Computed values

Calculations on ordered Mg₀.₂Zn₀.₈S [P3m1] with r2SCAN (remark: without LO-TO splitting) yield an ω_max(Γ) of 421 cm^-1.
With r2SCAN, we obtain for Sc₆NiSb₂ [P6̄2m] a DOS(EF) of 0.66 per eV per atom.
Calculations on Ag2Au9Sb [P4/mmm] with r2SCAN yield a reflectivity (450 nm) of 55 %, a reflectivity (550 nm) of 65 %, a reflectivity (633 nm) of 75 % and a reflectivity (650 nm) of 77 %.
With r2SCAN, we obtain for Zr₆Sb₂N [C2/m] a number of electrons in occupied 4d states per Zr atom of 3.1, a Zr 4d-band center vs. EF (occupied states) of -1.91 eV, a number of electrons in occupied 5s states per Sb atom of 1.4, a Sb 5s-band center vs. EF (occupied states) of -10.39 eV, a number of electrons in occupied 5p states per Sb atom of 3.6 and a Sb 5p-band center vs. EF (occupied states) of -3.74 eV.
With r2SCAN+rVV10, we obtain for Pb₅Bi₂Te₂Se₆ [P3̄m1] a number of electrons in occupied 6s states per Pb atom of 1.9, a mean energy of the filled lead 6s states measured from the valence band edge of -7.56 eV, a number of electrons in occupied 6p states per Pb atom of 1.6, a number of electrons in occupied 6s states per Bi atom of 2.0, a mean energy of the filled bismuth 6s states measured from the valence band edge of -10.75 eV and a number of electrons in occupied 6p states per Bi atom of 2.5.
With r2SCAN+rVV10, we obtain for ordered Mg₀.₂Hg₀.₄Cd₀.₄Te [I4̄m2] an effective mass of electrons in the (001) plane of 0.080 m_e and an electron effective mass along [001] of 0.092 m_e.
With r2SCAN+rVV10, we obtain for melt-quenched amorphous (Al₂O₃)₀.₃₈₉(HfO₂)₀.₆₁₁ (remark: a learned potential made the glass) a Cahill minimum lattice thermal conductivity at 300 K of 1.1 W/m-K, a Cahill–Pohl κ_min(T → ∞) of 1.3 W/m-K, a longitudinal wave velocity of 5.62 km/s and a transverse acoustic velocity of 3.02 km/s.
With HSE06 + spin-orbit coupling, we obtain for AlAs0.875P0.125/Al0.6875Ga0.3125As on GaAs(001) a conduction-band offset (second layer minus the first layer) of 0.219 eV, a valence-band offset (first layer minus the second layer) of -0.238 eV, a calculated bandgap of the first layer of 1.974 eV and a calculated bandgap of the second layer of 1.954 eV.
With PET-OMat-S (machine-learned potential), we obtain for Nb₅MoSn₂ [P4̄m2] (biaxially strained by -3% in the (001) plane) an atomic volume of 17.8 Å³/atom.
With r2SCAN, we obtain for cobalt mononitride [F4̄3m] a Co–N nearest-neighbor distance of 1.84 Å.
Calculations on niobium arsenide [I4₁md] ((100) plane strained biaxially by +2.4%, remaining dimensions unchanged) with SOGGA11 yield a frequency of the lowest Γ-point optical mode (negative values denote imaginary frequencies) of 130.8 cm^-1.
With r2SCAN + spin-orbit coupling, we obtain for CB electrons in zirconium disulfide [R3̄m] (remark: The undoped crystal's own electrons and holes change the coefficient by 10 μV/K or more up to 10¹⁸ per cm³ at 900 K, and the second set's often at heavier doping and lower temperature too. Those values hang on the gap, and on giving electrons and holes the same relaxation time. r2SCAN usually makes a gap too narrow. HSE06 gives these bands a gap of 1.62 eV) a peak relaxation-time-normalized power factor at 300 K of 15 ×10¹⁰ W/(m K² s), a peak relaxation-time-normalized power factor at 600 K of 40 ×10¹⁰ W/(m K² s) and a peak relaxation-time-normalized power factor at 900 K of 75 ×10¹⁰ W/(m K² s).
Calculations on BaAg₂MnBr₈ [P1̄] with HSE06 yield a maximum magnitude of the atomic-sphere moment μ(Mn) of 4.53 Bohr magnetons, a maximum magnitude of the atomic-sphere moment μ(Ag) of 0.30 Bohr magnetons and a maximum magnitude of the atomic-sphere moment μ(Br) of 0.14 Bohr magnetons.
Calculations on Hf2TaNbC4 [Imma] with r2SCAN yield a formation energy from the elements of -0.91 eV/atom.
With r2SCAN, we obtain for KCoAu₃(CN)₆ [P312] a calculated lowest direct bandgap of 1.54 eV and a calculated electronic band gap Eg with SOC included of 1.31 eV.
Calculations on Mg₄Rh₅Ge [P4/mmm] with r2SCAN yield an ε″ (interband, 3 eV) of 9.2 and an ε″ (interband, 5 eV) of 6.8.
With LAK, we obtain for SrSc₂FeO₆ [R3̄] (remark: doubtful: it includes the strain energy of another functional's geometry) a formation energy from the elements of -2.84 eV/atom.
With r2SCAN, we obtain for Ga5P3Se3 [Pmm2] an elastic tensor component C44 of 42.1 GPa, an elastic tensor component C55 of 50.9 GPa and an elastic tensor component C66 of 19.0 GPa.
Calculations on CuScSeTe [R3m] (-4.5% [112̄0] uniaxial strain) with MACE-MPA-0 (machine-learned potential) yield an atomic volume of 27.1 Å³/atom.
Calculations on Sc₂Al₂Ge₂C [I4/mmm] with r2SCAN yield a reflectivity (450 nm) of 47 %, a reflectivity (550 nm) of 51 %, a reflectivity (633 nm) of 54 % and a reflectivity (650 nm) of 54 %.
Calculations on CaAg₁₂ [I4/mmm] with r2SCAN yield a DOS(EF) of 0.31 per eV per atom.
With r2SCAN+rVV10 with HSE06 band edges, we obtain for a film of MgS(100) on SiC₂N₄(110) a valence-band offset (film minus the substrate) of 0.733 eV and a conduction-band offset (film minus the substrate) of -0.996 eV.
Calculations on SrHfF₆ [P2₁/c] with r2SCAN yield a wavenumber ν̃ of the most intense IR line of 289 cm^-1, an IIR of the strongest band of 347 km/mol, a sum of IR intensities of 2078 km/mol and a highest longitudinal-optic (LO) polar mode frequency of 609 cm^-1.
With r2SCAN+rVV10, we obtain for KAl₂(PO₄)₂F·4H₂O [Pba2] a K phonon band center of 124 cm^-1, an Al phonon band center of 435 cm^-1, a H phonon band center of 1705 cm^-1, a P phonon band center of 660 cm^-1, an O phonon band center of 507 cm^-1 and a F phonon band center of 353 cm^-1.